In2PbSe4 (space group Pnma, #62) by r2SCAN+rVV10 → negative of the reaction energy for O2 uptake 4.09 eV per molecule, first-step O2 uptake by mass 6.4 %